Crystal & Symmetry & Method & Remark & ΔEf [eV/atom] & expt. \\
\hline
orthorhombic Mg₅Ag₂In₄ & Pbam, No. 55 & DFT-r2SCAN & - & -0.15 & - \\
tetragonal HfNiAl₅ & P4/mmm, No. 123 & DFT-r2SCAN & - & -0.46 & - \\
monoclinic ordered NiI₁.₅Br₀.₅ & C2/m, No. 12 & r²SCAN+U+rVV10 & - & -0.37 & - \\
tetragonal Pd₇Tl & I4/mmm, No. 139 & MS-B86bl & - & -0.09 & - \\
monoclinic Zr₄BN₂ & C2/m, No. 12 & DFT-r2SCAN & - & -1.34 & - \\
monoclinic Na₂SrPuSe₄ & P2/m, No. 10 & r²SCAN+rVV10 & - & -1.72 & - \\
BaAg2HfF8 & P2/m & DFT-r2SCAN & - & -3.09 & - \\
tetragonal HfTiON₂ & I4mm, No. 107 & DFT-r2SCAN & - & -2.27 & - \\
orthorhombic CoNb₄SiTe₄ & Ibam, No. 72 & optB88-vdW & - & -0.45 & - \\
tetragonal ZnBr₂ & I4₁/acd, No. 142 & BEEF-vdW & - & -0.93 & formation enthalpy -328 kJ/mol (298 K) \\
VRh & Cmmm & rev-vdW-DF2 & doubtful: it includes the strain energy of another functional's geometry & -0.41 & - \\
trigonal KAlVCl₆ & P3̄1c, No. 163 & r²SCAN+U+rVV10 & - & -1.83 & - \\
rhombohedral Ni₃Te₄ & R3̄m, No. 166 & DFT-PBEsol & - & -0.14 & - \\
orthorhombic ordered Ca₀.₂₅Sr₀.₇₅S & Cmmm, No. 65 & WC & doubtful: it includes the strain energy of another functional's geometry & -2.20 & - \\
orthorhombic BaMn₃S₄ & Ama2, No. 40 & DFT-r2SCAN & - & -1.43 & - \\
tetragonal Ti₃MnFe₄ & P4/mmm, No. 123 & DFT-r2SCAN & - & -0.09 & - \\